Computed values

DFT (r2SCAN) predicts that Au3 Hf2 Pd3 (R32, No. 155) has a shortest Pd–Au bond length of 2.58 angstrom and a shortest Hf–Pd bond length of 2.86 angstrom.
DFT (r2SCAN) predicts that Sc5Ga4 (C2/m) has a dNN(Ga–Ga) of 2.53 angstrom and a shortest Sc–Ga bond length of 2.75 angstrom.
DFT (r2SCAN) gives Ga4 Ru3 Y2 (Fmmm, No. 69) a shortest Ru–Ga bond length of 2.59 angstrom and a shortest Y–Ga bond length of 3.11 angstrom.
DFT (r2SCAN) predicts that La1 Si5 (Immm, No. 71) has a dNN(Si–Si) of 2.35 angstrom and a shortest La–Si bond length of 3.14 angstrom.
DFT (r2SCAN) predicts that Co1 Hf1 Na1 S3 (P2₁/m, No. 11) has a shortest Co–S bond length of 2.31 angstrom, a shortest Hf–S bond length of 2.52 angstrom and a shortest Na–S bond length of 2.87 angstrom.
DFT (r2SCAN) predicts that ScMgPd6 (P4/mmm) has a shortest Mg–Pd bond length of 2.79 angstrom, a dNN(Pd–Pd) of 2.79 angstrom and a shortest Sc–Pd bond length of 2.79 angstrom.
DFT (r2SCAN) predicts that Al1 Cu1 Se3 Sr1 (P2₁/m, No. 11) has a shortest Cu–Se bond length of 2.45 angstrom, a shortest Al–Se bond length of 2.51 angstrom and a shortest Sr–Se bond length of 3.14 angstrom.
DFT (r2SCAN) gives As1 N1 Sc3 (Cmcm, No. 63) a shortest Sc–N bond length of 2.20 angstrom and a shortest Sc–As bond length of 2.76 angstrom.
r2SCAN+rVV10 gives bismuth-II a dNN(Bi–Bi) of 3.10 angstrom.
r2SCAN+rVV10 gives Sn1 Te3 Zr1 (Pnma, No. 62) a shortest Zr–Te bond length of 2.89 angstrom and a shortest Sn–Te bond length of 2.92 angstrom.
DFT (r2SCAN) gives Rh6 Ti1 Zr5 (C2/m, No. 12) a shortest Ti–Rh bond length of 2.64 angstrom and a shortest Zr–Rh bond length of 2.68 angstrom.
DFT (r2SCAN) predicts that Hf1 Nb1 Sn1 (P4/nmm, No. 129) has a dNN(Nb–Nb) of 2.82 angstrom, a shortest Nb–Sn bond length of 2.89 angstrom and a shortest Hf–Sn bond length of 2.91 angstrom.